DFT results

CoFe$_{2}$ScC (P4/mmm) by PBEsol => volume per atom 11 A^3/atom
Al$_{4}$Y$_{2}$Ba$_{6}$O$_{15}$ (P2/c) by HSE06 => theoretical band-gap energy 5.5 eV
PuOBr (plutonium oxybromide) (P4/nmm) by r2SCAN+U => E_above_hull 0.0 meV atom⁻¹, density ρ 8.56 g/cm3 [lab value: density 9.07 g/cm³ (tetragonal, 293 K)]
Mg$_{2}$Si$_{2}$AsP$_{3}$ (C2) by r²SCAN => second-order elastic constant C$_{44}$ 44.4 GPa, second-order elastic constant C$_{55}$ 30.2 GPa, second-order elastic constant C$_{66}$ 51.1 GPa, second-order elastic constant C$_{15}$ -23.5 GPa, second-order elastic constant C$_{25}$ 5.1 GPa, second-order elastic constant C$_{35}$ 6.3 GPa
Mo$_{4}$Zr$_{9}$O$_{3}$ (P6$_{3}$/mmc), neutral O-site vacancy, O-rich by r²SCAN => defect formation energy 6.3 eV
Er2Al (Pnma) by r²SCAN => mean atoms-in-molecules (AIM) basin volume for Er 20.8 Å^3, mean atoms-in-molecules (AIM) basin volume for Al 34.4 Å^3
Co$_{2}$Rh$_{2}$Mo$_{3}$Ta (Fmm2) by PET-OMat-S (machine-learned potential) => volume per atom 14 A^3/atom
VNbO$_{4}$ (I4$_{1}$md) by r2SCAN+U => total magnetic moment per atom 0.3 μB per atom
CsCl-type cobalt aluminide by r2SCAN+D3 => elastic constant C$_{33}$ 338 GPa, elastic constant C$_{44}$ 167 GPa, elastic constant C$_{66}$ 167 GPa
MgK$_{2}$SiSe$_{4}$ (I-42m) by r2SCAN+rVV10 => density of states effective mass for electrons 0.53 mₑ, N$_{C}$ (300 K) 9.8e+18 cm⁻³, energy difference between the first and second conduction bands 1.24 eV, hole effective mass m$_{p}$* 1.3 mₑ, hole DOS effective mass 1.3 mₑ, hole effective density of states (Nv) at room temperature 3.9e+19 cm⁻³
Cs$_{8}$O$_{3}$I$_{2}$ (C2/m) by r2SCAN+rVV10 => volume per atom 43 A^3/atom
Al$_{3}$AsTe$_{3}$ (Cm) by HSE06 + SOC => carrier concentration n = p in the undoped material at 600 K 1.5e+15 cm⁻³, carrier concentration n = p in the undoped material at 900 K 1.1e+17 cm⁻³
Sn$_{2}$Rh$_{3}$Si (P-62m) by r²SCAN => volume per atom 18 A^3/atom
ZrOS (zirconium oxysulfide) (P2$_{1}$3), substitutional F impurity at the O site, in the growth that favours it most by r2SCAN with HSE06 band edges (remark: further charges may be stable) => defect formation energy of the +1 charge state for E$_{F}$ at the valence band edge -2.00 eV, defect formation energy of the 0 charge state for E$_{F}$ at the valence band edge 1.27 eV
Ti$_{3}$PbO$_{7}$ (P2$_{1}$/m), Ti self-interstitial by r2SCAN with HSE06 band edges (remark: further charges may be stable) => ZPL (h⁺ capture at q = +3) 2.85 eV, relaxation energy for hole capture in charge state +3 0.67 eV, mean phonon energy ħω for hole capture at q = +3 86 meV, lower bound on the electron–phonon coupling strength (Huang–Rhys S) for hole capture at defect charge +3 7.8, classical energy barrier for hole capture by multiphonon emission at charge +3 1.77 eV, peak emission energy E$_{em}$ for hole capture at charge +3 (if radiative) 2.18 eV
Nb$_{2}$TaMgO$_{3}$ (P4/mmm) by r²SCAN => total magnetic moment per atom 0.0 μB per atom